GGA-PBEsol run on CdSnSTe [Cm] finished: average volume per atom = 25.0 Å3/atom
r²SCAN run on CuAl3Se5 [P1], absolute temperature 600 K finished: cubic anharmonic force as a percentage of the harmonic force at classical thermal displacements = 26, percentage contribution of four-phonon processes to the scattering of heat-carrying phonons = 17, coherence contribution to lattice thermal conductivity in percent = 6
r²SCAN run on La3Ir3O11 [Pn-3] finished: E_form = -2.21 eV per atom
r²SCAN run on Ba3V2O3S4 [P6_3] finished: F_vib including zero-point energy at 50 K = 45 meV atom⁻¹, F_vib including zero-point energy at 100 K = 41 meV atom⁻¹, F_vib including zero-point energy at 200 K = 24 meV atom⁻¹, F_vib including zero-point energy at 298 K = -3 meV atom⁻¹, F_vib including zero-point energy at 600 K = -125 meV atom⁻¹, F_vib including zero-point energy at 1000 K = -344 meV atom⁻¹
r²SCAN run on BaSn0.238Ti0.762O3 [Pm-3m], disordered solid solution finished: mean separation between nearest-neighbor titanium and oxygen atoms = 2.01 angstrom, mean separation between nearest-neighbor tin and oxygen atoms = 2.07 angstrom
r²SCAN+rVV10 run on CsAgZn2Cl6 [C2/c] finished: electron DOS effective mass = 0.40 m0, conduction band effective density of states Nc at 300 K = 6.3e+18 cm^-3, E_CB2 − E_CB1 = 1.32 eV, valence-band hole effective mass = 17 m0, mdh* = 14 m0, effective density of states in the valence band at 300 K = 1.3e+21 cm^-3
PET-MAD-S 1.6 (machine-learned potential) run on In4SeS [R-3m], 2:2 superlattice finished: E_form = -0.38 eV per atom
r²SCAN+rVV10 run on K2MnP2S6 [P2_1/c] finished: elastic stiffness C11 = 83.8 GPa, elastic stiffness C12 = 11.7 GPa, elastic stiffness C13 = 11.9 GPa, elastic stiffness C22 = 33.7 GPa, elastic stiffness C23 = 14.6 GPa, elastic stiffness C33 = 24.7 GPa
MACE-MPA-0 (machine-learned potential) run on Ni3In2Sn [P6/mmm] finished: second-order elastic constant C44 = 41.30 GPa, Poisson's ratio νH in the Hill approximation = 0.292, polycrystalline P-wave velocity = 4.560 km/s, polycrystalline transverse sound velocity = 2.472 km/s, Debye temperature ΘD from the average sound velocity = 316.4 K
r²SCAN run on InGa2N3 [Cmc2_1] finished: B/G = 1.95, longitudinal sound velocity vL = 6.76 km/s, transverse sound velocity = 3.73 km/s, average sound velocity = 4.16 km/s, Debye characteristic temperature = 532 K, amorphous limit of the lattice thermal conductivity = 1.5 W m⁻¹ K⁻¹
r²SCAN+U+rVV10 run on Sr2CrO3Br [P4/nmm], absolute temperature 600 K finished: lattice contribution to the thermal conductivity parallel to a = 2.9 W m⁻¹ K⁻¹, lattice thermal conductivity along the b axis = 2.9 W m⁻¹ K⁻¹
r²SCAN+rVV10 run on SrCa2Sn3Te6 [C2/m] finished: E_form = -1.07 eV per atom
r²SCAN run on Ta2Cr2C3 [C2/m], (31-1) slab finished: surface energy = 1.95 J/m^2
PET-OMAD-S (machine-learned potential) run on BaPtInSn2 [Imm2] finished: compression modulus = 64 GPa
DFT-LDA run on AuInSb [P3m1], (11-20) surface, 6.1 Å film (remark: doubtful: it includes the strain energy of another functional's geometry) finished: surface energy = 0.80 J/m^2
r²SCAN run on YCoZn4 [R3m] finished: E_form = -0.18 eV per atom